formula; symmetry; method; remark; result
Hf5As4; #164; DFT-r2SCAN; -; net moment 0.00 μB/formula unit
FeSO4; Pnma; DFT-r2SCAN; -; net moment 0.00 μB per formula unit
Li5GeAs3; #44; DFT-r2SCAN; -; net moment per formula unit 0.00 μB
Ba3Sr3As2N2; #194; r2SCAN+rVV10; -; total magnetic moment 0.00 μB per formula unit
PbBi2Si2O8; #166; r2SCAN+rVV10; -; total spin moment per formula unit 0.00 μB
HfTiMoCo; #99; r2SCAN+rVV10; other calculations of this phase find no net moment; net magnetic moment per formula unit 0.51 μB
Fe4PbSi3; #146; DFT-PBE; another spin order may be lower; total spin moment per formula unit 3.90 μB
KTi22N22; #123; DFT-r2SCAN; -; net magnetic moment 0.00 μB/formula unit